## GeNb$_{3}$ [I$\bar{4}$, no. 82]
r2SCAN results
closest Nb–Nb contact distance: 2.60 Å
Nb–Ge nearest-neighbor distance: 2.62 Å

## CGd$_{2}$O$_{5}$ [Ama2, no. 40]
r2SCAN results
C–O nearest-neighbor distance: 1.27 Å
Gd–O nearest-neighbor distance: 2.31 Å

## F$_{6}$MoSr [P$\bar{1}$, no. 2]
r2SCAN+U results
Mo–F nearest-neighbor distance: 1.94 Å
Sr–F nearest-neighbor distance: 2.65 Å

## Nb$_{2}$Ta$_{3}$W [P2$_{1}$/m, no. 11]
r2SCAN results
Ta–W nearest-neighbor distance: 2.78 Å
Nb–W nearest-neighbor distance: 2.80 Å
Ta–Nb nearest-neighbor distance: 2.82 Å